1. Nb$_{4}$CsBr$_{11}$ (space group Pmma, orthorhombic), Se incorporated on the Br sublattice, site 4j at 0.09 0.5 0.22, in the growth that favours it most: r²SCAN+rVV10 with HSE06 band edges formation energy with Fermi level at valence band top (charge +1) 0.00 eV, formation energy with Fermi level at valence band top (charge 0) 0.06 eV, formation energy with Fermi level at valence band top (charge -1) 0.95 eV
2. double perovskite OsNd$_{2}$LiO$_{6}$, at 300 K: DFT-r2SCAN median free path (heat carriers) 35 nm, median speed (heat carriers) 2.6 km/s, median lifetime (heat carriers) 11 ps
3. OsAg$_{3}$Br$_{2}$F$_{6}$ (space group C2/m, monoclinic): DFT-r2SCAN energy above hull 0.0 meV/atom, cohesive energy 3.45 eV/atom, density 5.84 g/cm³, formation energy with spin-orbit coupling -1.392 eV/atom
4. InGa$_{3}$N$_{4}$ (010) [wurtzite (11-20)]/potassium arsenide (10$\bar{1}$0) interface: r²SCAN+rVV10 with HSE06 band edges valence offset (film less substrate) -1.75 eV, conduction offset (film less substrate) -0.30 eV
5. Sc3Pd4Ge2Si2 (space group Immm): DFT-r2SCAN mean interband ε2 from 800 to 2500 nm 19
6. Al$_{2}$PtMo$_{5}$ (space group P$\bar{4}$m2, tetragonal), on the lattice of Mo5CuAl2: DFT (LDA) calculated band gap 0.00 eV
7. InP$_{1-x}$As$_{x}$ (x = 0.889) (space group F$\bar{4}$3m, cubic), substitutionally disordered alloy: DFT-HSE06 calculated band gap with spin-orbit coupling 0.43 eV, calculated gap bowing 0.08 eV
8. MgKRbSiTe$_{2}$Se$_{2}$ (space group Cmm2, orthorhombic): r²SCAN+rVV10 volume 30.3 Å³ per atom
9. NpInTl$_{2}$I$_{6}$ (space group R3, rhombohedral): r²SCAN+U site moments (Np) 3.87 μB
10. SnCdSbP (space group Cc, monoclinic), positive charge carriers (holes): r²SCAN with spin–orbit coupling (remark: The undoped crystal's own electrons and holes change the coefficient by 10 μV/K or more up to 10¹⁸ per cm³ at 600 K and up to 10¹⁹ at 900 K, and the second set's often at heavier doping and lower temperature too. Those values, of which some even have their sign reversed, hang on the gap, and on giving electrons and holes the same relaxation time. r2SCAN usually makes a gap too narrow. HSE06 gives these bands a gap of 0.56 eV) highest power factor over relaxation time (300 K) 6.3 ×10¹⁰ W/(m K² s), highest power factor over relaxation time (600 K) 23 ×10¹⁰ W/(m K² s), highest power factor over relaxation time (900 K) 43 ×10¹⁰ W/(m K² s)
11. Al$_{5}$Ir$_{6}$Mn (space group Cmmm, orthorhombic), (0 0 1) surface, half a plane of Al termination above 3 Ir: DFT-r2SCAN outer atoms move out from slab middle (Al) -0.24 Å
12. Na$_{2}$KBO$_{3}$ (space group Pmmn, orthorhombic), at 300 K: DFT-r2SCAN lattice thermal conductivity within one 100 nm grain (a) 2.3 W/(m K), lattice thermal conductivity within one 100 nm grain (b) 2.0 W/(m K), lattice thermal conductivity within one 100 nm grain (c) 1.8 W/(m K)
13. Nb5Mo3 (space group P4/mmm), +2% biaxial strain in the (100) plane: DFT-HSE06 lowest optical phonon at the zone centre (negative if imaginary) -38.51 cm⁻¹
14. Al$_{3}$InN$_{3}$P (space group Amm2, orthorhombic): DFT-r2SCAN lowest optical phonon at the zone centre (negative if imaginary) 67.51 cm⁻¹
15. InAgCsBr$_{6}$ (space group C2, monoclinic): r²SCAN+rVV10 shifted to the HSE06 gap refractive index at long wavelengths 2.02, electronic permittivity 4.08, refractive index at 589 nm 2.35, birefringence at long wavelengths 0.402, birefringence at 589 nm 1.163, onset of direct absorption at 1 per μm 1.28 eV
16. ordered Cs$_{0.25}$K$_{0.75}$H (space group I4/mmm, tetragonal): r²SCAN+D3(BJ) lowest optical phonon at the zone centre (negative if imaginary) 53.09 cm⁻¹, mean electronic relative permittivity 2.696, long-wavelength refractive index (mean over directions) 1.642, birefringence (extraordinary less ordinary index) -0.009
17. InScTe$_{3}$ (space group Cmc2$_{1}$, orthorhombic): r²SCAN+rVV10 elastic constant (C11) 63.3 GPa, elastic constant (C12) 13.5 GPa, elastic constant (C13) 19.8 GPa, elastic constant (C22) 34.1 GPa, elastic constant (C23) 9.1 GPa, elastic constant (C33) 74.3 GPa
18. PdLa (space group Pm$\bar{3}$m, cubic), (1 1 1) surface: DFT-r2SCAN work function 2.74 eV
19. a-Ge$_{33}$Si$_{8}$Se$_{29}$S$_{30}$ (at.%): r²SCAN+rVV10 (remark: a learned potential made the glass; its conductivities tend to be high) Cahill-Pohl minimum thermal conductivity at 300 K 0.36 W/(m K), Cahill-Pohl minimum thermal conductivity at high temperature 0.37 W/(m K), longitudinal speed of sound 2.83 km/s, transverse speed of sound 1.56 km/s
20. Li4CrW2SbO12 (space group P1): r²SCAN+U calculated band gap with spin-orbit coupling 1.72 eV
21. NiAsS (nickel arsenide sulfide) (space group P2$_{1}$/c, monoclinic): DFT-HSE06 sizes of the largest moments within atomic spheres (Ni) 0.94 μB
22. C$_{2}$H$_{6}$O$_{6}$Sr (space group P2$_{1}$2$_{1}$2$_{1}$, orthorhombic): r²SCAN+rVV10 shifted to the HSE06 gap onset of direct absorption at 1 per μm 7.18 eV, calculated onset above band gap 0.09 eV, onset of direct absorption at 10 per μm 7.39 eV, direct absorption at 589 nm 0.00 per μm, efficiency of an ideal solar cell 0.5 μm thick by direct absorption 0.0 %
23. C$_{3}$H$_{10}$N$_{2}$O$_{2}$ (space group Pna2$_{1}$, orthorhombic): r²SCAN+rVV10 mean Bader charge (C) 0.95 e, mean Bader charge (H) 0.23 e, mean Bader charge (O) -1.31 e, mean Bader charge (N) -1.26 e
24. CuGaSeS (space group I212121): DFT-r2SCAN isochoric specific heat at 298 K 0.377 J/(g K)
25. Ag$_{2}$Sr$_{3}$Sb$_{4}$ (space group C2/m, monoclinic): r²SCAN+rVV10 states at the Fermi level per eV per atom of its element (Sr 4d) 0.032, states at the Fermi level per eV per atom of its element (Ag 4d) 0.014, states at the Fermi level per eV per atom of its element (Sb 5s) 0.005, states at the Fermi level per eV per atom of its element (Sb 5p) 0.087
26. La2SeO5 (space group Aem2): SevenNet-l3i5+D3(BJ) (machine-learned potential) lowest optical phonon at the zone centre (negative if imaginary) -52.73 cm⁻¹
27. Ca5PtAu2 (space group Pbam): DFT-r2SCAN states at the Fermi level 0.50 per eV per atom
28. PbZn$_{5}$La$_{2}$ (space group Cmcm, orthorhombic): DFT-r2SCAN field gradient Vzz (Pb) -20.3 ×10²¹ V/m², field gradient's asymmetry (Pb) 0.37
29. C$_{6}$H$_{4}$MoN$_{6}$O$_{8}$Zn$_{2}$ (space group I$\bar{4}$2m, tetragonal): r²SCAN+rVV10 and r²SCAN largest harvesting figure 0.26 GPa
30. Au$_{4}$Cu$_{3}$Mn (space group Pmma, orthorhombic): DFT-r2SCAN sizes of spin moments (with spin-orbit coupling, Mn) 4.16 μB, net spin moment (with spin-orbit coupling) 4.45 μB per formula unit
31. UTeBr$_{3}$ (space group P2/c, monoclinic): r²SCAN+rVV10 other spins edge below the valence band top 0.18 eV, other spins edge above the conduction band bottom 1.14 eV
32. jamesonite FePb$_{4}$Sb$_{6}$S$_{14}$: DFT-HSE06 calculated least direct gap 2.01 eV